Computed values

r²SCAN shifted to the HSE06 gap gives trigonal AmTiSbO₆ in #149 a direct absorption onset at α = 1 μm⁻¹ of 3.17 eV, a calculated onset–gap separation (E_onset − E_gap) of 0.09 eV, a direct absorption onset at α = 10 μm⁻¹ of 3.28 eV, a direct absorption coefficient at 589 nm of 0.00 per μm and an ideal solar cell efficiency for a 0.5 μm thick absorber with direct absorption only of 2.3 %.